Simulation summary

BaCuSb [P-6m2, no. 187] by r2SCAN+rVV10 → Ba 5p PDOS per atom integrated over occupied states 6.0, band center ε_5p − E_F of occupied Ba states -14.15 eV, Cu 3d PDOS per atom integrated over occupied states 9.8, band center ε_3d − E_F of occupied Cu states -3.18 eV, Sb 5s PDOS per atom integrated over occupied states 1.7, band center ε_5s − E_F of occupied Sb states -9.60 eV
a-AlHfZrSiOx (Al:Hf:Zr:Si = 75:10:10:5) by r2SCAN+rVV10 (remark: a learned potential made the glass) → mean Born charge of Al 2.84 e, mean Born charge of Hf 4.57 e, mean Born charge of O -1.97 e, mean Born charge of Si 3.25 e, mean Born charge of Zr 4.63 e
Ni2PdCu5 [C2/m, no. 12] by r2SCAN meta-GGA → Ni 3d PDOS per atom integrated over occupied states 9.0, band center ε_3d − E_F of occupied Ni states -1.21 eV, Pd 4d PDOS per atom integrated over occupied states 9.5, band center ε_4d − E_F of occupied Pd states -3.19 eV, Cu 3d PDOS per atom integrated over occupied states 9.8, band center ε_3d − E_F of occupied Cu states -2.79 eV
BaMgSb2 [I4/mmm, no. 139] by r2SCAN+rVV10 → G 28.4 GPa, elastic modulus (E) 68.4 GPa, Poisson coefficient 0.21, mass density 5.25 g/cm^3, K 38.3 GPa, universal anisotropy 0.13
IrPdSi2 [Pmc21] by r2SCAN meta-GGA → iridium 5d density of states at the Fermi energy per eV per iridium atom 0.23, palladium 4d density of states at the Fermi energy per eV per palladium atom 0.14, silicon 3p density of states at the Fermi energy per eV per silicon atom 0.16
GdPd2O4 [I41/a, no. 88] by r2SCAN meta-GGA → ρλ along the worst axis 337 ×10⁻¹⁶ Ω m²
Cs2TlVF6 [R-3m, no. 166] by r2SCAN+U → local magnetic moment on V 1.55 μB
Hf6CoSn2 [P-62m, no. 189] by r2SCAN meta-GGA → ⟨ε_2^inter⟩ (800–2500 nm) 24
La4BiSb2Se [P2/m, no. 10] by r2SCAN+rVV10 → ρλ along the worst axis 34.0 ×10⁻¹⁶ Ω m²
ordered Rb0.25K0.25Na0.5Li3SiO4 [I4/m, no. 87] by r2SCAN shifted to the HSE06 gap → long-wavelength index of refraction 1.59, ε_∞ 2.52, index of refraction at 589 nm 1.60, long-wavelength birefringence 0.011, Δn at 589 nm 0.012, reciprocal dispersive power 68
K2AgCu2Cl6 [C2/m, no. 12] by r2SCAN+U+rVV10 → principal component of the electric field gradient at the copper site 7.28 ×10²¹ V/m², Cu-site field-gradient asymmetry parameter 0.56, modulus of the copper nuclear quadrupole coupling e²Qq/h 38.7 MHz, position of the highest-frequency peak in the copper NQR spectrum 20.3 MHz
SrIr2Ga3 [Cmcm, no. 63] by r2SCAN meta-GGA → principal component of the electric field gradient at the strontium site -4.76 ×10²¹ V/m², Sr-site field-gradient asymmetry parameter 0.63, modulus of the strontium nuclear quadrupole coupling e²Qq/h 35.1 MHz, position of the highest-frequency peak in the strontium NQR spectrum 5.65 MHz
Sc2MgZrRh4 [R-3m, no. 166] by r2SCAN meta-GGA → first-neighbor distance r(Sc–Rh) 2.70 Å, first-neighbor distance r(Zr–Rh) 2.71 Å, first-neighbor distance r(Mg–Rh) 2.79 Å
ordered Zr0.5Ti0.5NiGe2 [P4mm, no. 99], at 20 gigapascals by r2SCAN meta-GGA → relative change in volume ΔV/V_0 -11.18 %
SrLu2F8 [C2/m, no. 12] by r2SCAN shifted to the HSE06 gap → direct absorption onset at α = 1 μm⁻¹ 9.73 eV, theoretical absorption onset energy minus bandgap 0.35 eV, direct absorption onset at α = 10 μm⁻¹ 10.40 eV, absorption coefficient at 589 nm from direct transitions 0.00 per μm, ideal solar cell efficiency η (thickness L = 0.5 μm, direct absorption) 0.0 %
C6H6ClN3 [P21/c] by r2SCAN+rVV10 → m_e* (DOS) 4.4 m_e, effective density of states in the conduction band at 300 K 2.3e+20 per cm³, splitting between the lowest and second-lowest conduction bands 0.00 eV, hole effective mass m_p* 3.1 m_e, hole DOS mass m_dh 4.8 m_e, effective density of states in the valence band at 300 K 2.7e+20 per cm³
HfTi2C3 [I4/mmm, no. 139], neutral carbon vacancy (next to 4 Hf and 2 Ti), 30-site supercell by HSE06 hybrid DFT → density of states N(E) averaged over approximately E_F ± 0.4 eV 0.135 states/eV per atom
ScCrTaO6 [P42nm, no. 102] by r2SCAN + spin-orbit coupling → spin magnetisation 0.23 T
La2BiTe [Pmmm] by r2SCAN+SOC → volume 36 Å³/atom
Ba2LaAlS5 [Cmc21] by r2SCAN and r2SCAN+rVV10 → frequency of the highest polar LO mode 504 1/cm
potassium hexanitroruthenate(II) (K4Ru(NO2)6) [R-3, no. 148], (10-14) slab, outermost layer O, subsurface O, K (out of KN), N (out of KN), O and K, from the bulk band edges by HSE06 hybrid DFT → surface ionization energy 6.7 eV
Pb4Zr3TiO12 [Pm] by r2SCAN meta-GGA → hole Fröhlich coupling constant 2.34, binding energy E_pol of a hole polaron 143 meV, polaron-renormalised hole mass 1.3 m_e, effective longitudinal optical phonon frequency 59 meV
SrP [P-62m, no. 189] by r2SCAN+rVV10 → average QTAIM charge of Sr 1.41 e, average QTAIM charge of P -1.41 e
Ba3Ca2Si2N6 [C2/c], (11-1) surface, ending in half a plane of Ca over N, from the bulk band edges by r2SCAN meta-GGA → conduction band minimum below the vacuum level -0.1 eV
quadruple perovskite CaPd3V4O12, (1 0 0) slab, outermost layer 2 O, subsurface 2 O and 4 V by r2SCAN meta-GGA → electron work function 4.8 eV
CrFe2Rh [I-4m2, no. 119] by r2SCAN meta-GGA → local magnetic moment on Cr -2.95 μB, local magnetic moment on Rh 0.49 μB
Tl2ThAs2O6 [C2/m, no. 12] by r2SCAN+rVV10 → hole mass m_h at 21 degrees from [101] 0.49 m_e, hole mass m_h at 3 degrees from [10−1] 0.66 m_e, hole effective mass along b 4.3 m_e
LiSm2MnS5 [Cmc21, no. 36] by r2SCAN shifted to the HSE06 gap → long-wavelength index of refraction 2.93, ε_∞ 8.57, index of refraction at 589 nm 2.60, long-wavelength birefringence 0.220, Δn at 589 nm 0.293, direct absorption onset at α = 1 μm⁻¹ 1.10 eV
Ti2NAs [R3m, no. 160], (11-20) slab, thickness t = 9.4 Å by r2SCAN meta-GGA → avg. NN distance r_NN 2.143 Å, height difference between the highest and lowest nuclei in the film 8.883 Å, minimum nearest-neighbour distance 1.936 Å
ScTeSe [P-1, no. 2] by r2SCAN+rVV10 → mass density 5.42 g/cm^3, signed distance to the hull of all other phases (positive above) 95 meV/atom, cohesive energy (E_coh) 4.54 eV atom⁻¹
FeVMoO7 [P-1, no. 2], (0 1 0) slab, outermost layer O, subsurface FeO4 by r2SCAN+U → filled surface-state position with respect to the VB maximum 0.18 eV, direction-averaged surface stress (tensile positive) 1.1 N/m
C5H9Br4FeN2 [P21] by r2SCAN+rVV10 → N 2p PDOS per atom integrated over occupied states 2.9, nitrogen 2p band centre (filled states only, valence band top at zero) -5.70 eV, H 1s PDOS per atom integrated over occupied states 0.6, hydrogen 1s band centre (filled states only, valence band top at zero) -5.55 eV, Fe 3d PDOS per atom integrated over occupied states 6.1, iron 3d band centre (filled states only, valence band top at zero) -3.59 eV